Computed values

| formula | space group | theory | maximum longitudinal piezoelectric stress coefficient [C m⁻²] | max. longitudinal piezo coefficient d [pC/N] | largest shear piezoelectric strain coefficient [pC/N] | hydrostatic charge coefficient d_h (absolute value) [pC/N] | maximum g_33 over all directions [mV m/N] | maximum k_t² [%] |
|---|---|---|---|---|---|---|---|---|
| zinc beryllium oxide (ZnBe₃O₄) | I4̄2m | DFT-r2SCAN | 0.31 | 1.0 | 1.9 | 0.0 | 13.9 | 0.3 |
| LiInSe2 | Pna21 | r2SCAN+rVV10 and r2SCAN | 0.26 | 6.4 | 11.9 | 0.7 | 82.7 | 1.4 |